Calculated properties

tetragonal K3MgBr5 (potassium magnesium bromide) in No. 140 was studied in r2SCAN+rVV10, where its electron density of states mass equals 0.36 m_e, its effective density of conduction states at 300 K equals 5.4e+18 per cm³, its distance to the next conduction band equals 1.70 eV, its hole mass equals 2.6 m_e, its hole density of states mass equals 2.2 m_e and its effective density of valence states at 300 K equals 8.2e+19 per cm³.
Within r²SCAN, Sr3Ni4Zn4 in I-43m is found to have a colour CIELAB (L*) of 78, a colour CIELAB (a*) of 0.00, a colour CIELAB (b*) of 7 and a colour CIELAB (C*) of 7.
Within r²SCAN, rhombohedral Ba3Ho4O9 (barium holmium oxide) in No. 155 is found to have a largest longitudinal e of 0.05 C/m², a largest longitudinal d of 0.3 pC/N, a largest shear d of 4.3 pC/N, a size of hydrostatic d of 0.0 pC/N, a largest longitudinal g of 1.6 mV m/N and a largest thickness coupling k2 of 0.0 %.
Within r²SCAN, monoclinic InGaAl2O6 (indium gallium aluminum oxide) in No. 15 is found to have a static permittivity of 10.
Within r²SCAN, ScZr5Zn4 in P4/mmm is found to have an energy of formation of -0.2 eV per atom.
orthorhombic RbTlF4 (rubidium thallium fluoride) in No. 57 was studied in r²SCAN, where its energy of formation equals -2.4 eV per atom.
Within r²SCAN, Fe substituting for Zr in 1T-ZrTe2 in P-3m1 (1 in 9) is found to have a density of states within about 0.4 eV of the Fermi level of 0.311 states/eV per atom, a spin polarisation near the Fermi level of 2.60 %, a net spin moment of the cell of 4.393 μB and a largest spin moment on one atom of 3.602 μB.
tetragonal ScHf2Pt2 intermetallic in No. 127 was studied in r²SCAN, where its plasma frequency equals 2.92 eV, its rms Fermi velocity equals 2.84 ×10⁵ m/s, its resistivity times mean free path equals 17.9 ×10⁻¹⁶ Ω m², its lowest plasma frequency equals 2.91 eV, its highest plasma frequency equals 2.93 eV and its resistivity times mean free path along best axis equals 17.5 ×10⁻¹⁶ Ω m².
Within r2SCAN+rVV10, Pb2HgO2Cl2 in C2/m (+1.2% biaxial strain in the (010) plane) is found to have an onset of strong absorption (10 per μm) of 3.520 eV, a reflectance at 589 nm of 16.84 %, a refractive index at 589 nm of 2.392, an extinction coefficient at 589 nm of 0.000, a refractive index at 193 nm of 2.189 and an extinction coefficient at 193 nm of 1.244.
Within SCAN, cubic TaIrCuAl intermetallic in No. 216 is found to have an energy of formation of -0.7 eV per atom.
Within r2SCAN+rVV10 shifted to the HSE06 gap, rhombohedral Rb4Ce3PuS8 (rubidium cerium plutonium sulfide) in No. 166 is found to have a theoretical onset above band gap of 0.00 eV, an onset of direct absorption at 10 per μm of 4.56 eV, a direct absorption at 589 nm of 0.00 per μm and an efficiency of an ideal solar cell 0.5 μm thick by direct absorption of 8.2 %.
Within r2SCAN+rVV10 with HSE06 band edges, Pm-3n Nb3Ge (100) deposited on Pnma Ba3GeO (010) (remark: this method failed a lab check: a barrier's change between two metals on one substrate) is found to have an electron barrier of 0.581 eV and a hole barrier of -0.00107 eV.
The (010) surface plane of orthorhombic Ti3AlSi5 (titanium aluminum silicide) in No. 63 was studied in r²SCAN, where its work function equals 4.2 eV.
trigonal FeCrIrO6 (iron chromium iridium oxide) in No. 163 was studied in r2SCAN+U, where its mean Bader basin volume (Fe) equals 7.7 Å³, its mean Bader basin volume (Cr) equals 7.1 Å³, its mean Bader basin volume (Ir) equals 10.6 Å³ and its mean Bader basin volume (O) equals 11.1 Å³.
tetragonal ordered Mg0.5Hg0.5Te in No. 122 (temperature: 300) was studied in r2SCAN+rVV10, where its lattice thermal conductivity along c at 300 K by the Boltzmann equation in r2SCAN equals 0.73 W/(m K).
crystalline Ir3Ta on amorphous ZrO2 with 2 O/nm² between them was studied in r²SCAN (remark: a learned potential made the glass; this method failed its lab check), where its effective work function equals 4.834 eV.
Within r²SCAN, hexagonal Zr6RuSn2 intermetallic in No. 189 is found to have an interband ε2 (0.5 eV) of 44, an interband ε2 (0.75 eV) of 38, an interband ε2 (1 eV) of 31, an interband ε2 (1.25 eV) of 28, an interband ε2 (1.5 eV) of 23 and an interband ε2 (2 eV) of 19.
Within PET-OMAD-S (machine-learned potential), trigonal CaRbSbI6 in No. 149 ((0001) biaxial strain, ε = +0.75%) is found to have an energy relative to the unstrained cell of 0.354 meV/atom and a mean in-plane stress, positive in tension of 0.164 GPa.
TaMo3 in Fm-3m was studied in r²SCAN, where its density equals 12.07 g/cm³, its energy above competing phases equals 19 meV/atom, its cohesive energy equals 6.33 eV/atom and its states at Fermi level equals 0.50 per eV per atom.
Within r²SCAN, a (001)-oriented monoclinic Al2Ag2SeS3 surface in No. 5 (Ag termination above Se, from the bulk band edges) is found to have a surface electron affinity of 3.7 eV.
tetragonal barium cobalt vanadate in No. 142 was studied in HSE06, where its electronic permittivity equals 4.24, its refractive index equals 2.06, its birefringence equals 0.023, its reflectance below the gap equals 0.120 and its electronic polarisability equals 20.3 Å³ per formula unit.
Within r²SCAN, monoclinic In2Ag2S3Te in No. 5 is found to have a theoretical band gap of 0.7 eV.
tetragonal SrCaNi8Sn4 intermetallic in No. 97 was studied in r²SCAN, where its nearest neighbours (Ni–Ni) equals 2.49 Å, its nearest neighbours (Ni–Sn) equals 2.56 Å, its nearest neighbours (Ca–Ni) equals 3.06 Å and its nearest neighbours (Sr–Ni) equals 3.10 Å.
triclinic NaCu2UBr8 (sodium copper uranium bromide) in No. 2 was studied in r2SCAN+U, where its energy above hull equals 30 meV/atom and its density equals 4.52 g/cm³.
Within r2SCAN+rVV10, against HSE06's band edges, K_Ba in rhombohedral La6Ba8H32Se in No. 148 is found to have a defect's donor level, below the conduction-band bottom of 1.50 eV, a defect's acceptor level, above the valence-band top of 1.90 eV and a defect's deepest level, from the nearer band edge of 1.50 eV.
Sc2MoNi9 in P4/mmm was studied in r²SCAN, where its energy of formation equals -0.3 eV per atom.
tetragonal Ba4Hg intermetallic in No. 87 was studied in AM05, where its density of states within about 0.2 eV of the Fermi level equals 1.276 states/eV per atom.
Within r2SCAN+rVV10, KNbOBr4 in C2 is found to have a field gradient Vzz (K) of 0.54 ×10²¹ V/m², a field gradient's asymmetry (K) of 0.67, a quadrupole coupling size (K) of 0.788 MHz, a highest NQR line (K) of 0.423 MHz, a field gradient Vzz (Nb) of -14.5 ×10²¹ V/m² and a field gradient's asymmetry (Nb) of 0.10.
monoclinic Sr2ZrMoO6 (strontium zirconium molybdenum oxide) in No. 14 was studied in r2SCAN+U, where its mean spins with what they induce (Mo) equals 2 μB.
rhombohedral Li2HgMnCl6 (lithium mercury manganese chloride) in No. 146 was studied in r2SCAN+U, where its energy above hull equals 32 meV/atom, its density equals 3.75 g/cm³ and its formation energy with spin-orbit coupling equals -1.517 eV/atom.
Within r2SCAN+rVV10, P3121 GeO2 (10-11) on an Ia-3 In2O3 (100) substrate is found to have a shortest distance across of 1.70 Å.
Within r²SCAN, neutral V_Ge in monoclinic Be2Ge2As3P in No. 5 (germanium-rich environment) (remark: ends as As on Ge's site beside a vacancy of As) is found to have a change of net moment of 0.0 μB.